DFT results

Ba$_4$BiSbO in I4mm, at 600 K by r²SCAN+rVV10 → phonon thermal conductivity 0.68 W/(m K), isotope-pure lattice thermal conductivity (LTC) 0.68 W/(m K), phonon thermal conductivity for a grain size of 100 nm 0.59 W/(m K), lattice thermal diffusivity 0.60 mm²/s, isochoric volumetric heat capacity 1.12 MJ/(m³ K), heat-capacity-weighted anharmonic phonon linewidth as a percentage of frequency 7.3
CsK4AuBi2 in P63/mmc by r²SCAN+rVV10 → volumetric mass density 4.48 g/cc